First-principles data

With r2SCAN meta-GGA, we obtain for AlAu$_2$Li [Fm$\bar{3}$m] (wavelength: 633, thickness: 10) a minimum plasma energy over polarizations of 8.70 eV, a first plasmon energy of 16.48 eV, an energy width ΔE of the transparent range above the lowest plasmon resonance of 0.00 eV, a reflectance R at λ = 633 nm of 73 %, a quasi-static Q$_{LSPR}$ (−ε$_1$/ε$_2$) at 633 nm of 1.12 and a perceptual lightness L* of 85.
Calculations on P$_2$S$_6$Br$_2$ [Aea2] with r²SCAN+D4 yield a computed lowest direct bandgap of 2.94 eV.
With r2SCAN meta-GGA, we obtain for Ni$_2$SrF$_6$ [I$\bar{4}$2m] an energy advantage of parallel spin alignment over the best alternative arrangement of -101 meV per magnetic atom.
With PBEsol+DMFT at 600 K, paramagnetic, we obtain for alpha-titanium(III) bromide (double counting: following, kelvin: 600) a gap in the paramagnetic DMFT spectral function of 0.3 eV, a maximum single-axis long-lived local moment of the paramagnetic phase from DMFT of 1.0 μ_B and a largest single-axis instantaneous local moment from dynamical mean-field theory of 1.46 μ_B.
Calculations on cubic FeNaCs$_2$F$_6$ [Fm$\bar{3}$m] with GGA-PBE yield a frequency of the lowest Γ-point optical mode (negative values denote imaginary frequencies) of 73.73 cm⁻¹.
Calculations on Pd$_4$CsSi$_4$ [I4/m] with r²SCAN+rVV10 yield a formation energy of -0.46 eV/atom.
Calculations on Ga2S3 [R3m] with DD-r²SCANH with spin-orbit coupling yield a DD-r2SCANH minimum direct gap minus fundamental gap of 0.33 eV.
Calculations on BeHfSi [P6$_3$/mmc] with r²SCAN+rVV10 yield a volumetric mass density of 8.57 g/cm³, an E$_{compound}$ − E$_{competing}$ phases of -88 meV atom⁻¹, an E$_{coh}$ of 5.83 eV/atom and a DOS at E$_F$ of 0.12 per eV per atom.
With r²SCAN+rVV10, we obtain for Au$_2$AgCs$_3$Sb$_2$ [C2/m] a net spin moment of 0.00 μB/atom.
With r2SCAN meta-GGA, we obtain for InMgRbF$_6$ [F$\bar{4}$3m] a stabilisation energy of the self-trapped hole relative to the delocalised hole of 1.40 eV and an energy of the self-trapped hole level above the valence band maximum of 3.31 eV.
Calculations on Ga$_4$PtIrLi [P4/mmm] with r2SCAN meta-GGA yield a formation energy of -0.57 eV/atom.
With r2SCAN meta-GGA, we obtain for MoLi$_3$NaO$_5$ [P$\bar{1}$] a mean atomic volume of 9.7 Å3/atom.
Calculations on Rh$_3$Y$_7$ [P6$_3$mc] with GGA-PBE yield a volumetric mass density of 5.93 g/cm³, an E$_{compound}$ − E$_{competing}$ phases of 1 meV atom⁻¹, an E$_{coh}$ of 5.24 eV/atom and a DOS at E$_F$ of 0.71 per eV per atom.
With r2SCAN meta-GGA, we obtain for Al$_2$NiFe [Fm$\bar{3}$m] a volumetric mass density of 5.91 g/cm³, an E$_{compound}$ − E$_{competing}$ phases of 36 meV atom⁻¹, an E$_{coh}$ of 4.57 eV/atom and a DOS at E$_F$ of 0.31 per eV per atom.
Calculations on Hf3GeB5 [P-6m2] with GGA-PBE yield a formation energy of -0.87 eV/atom.
Calculations on rutile stannic oxide (-1% biaxial strain parallel to (001)) with PBEsol+D3 yield a frequency of the lowest Γ-point optical mode (negative values denote imaginary frequencies) of -27.45 cm⁻¹.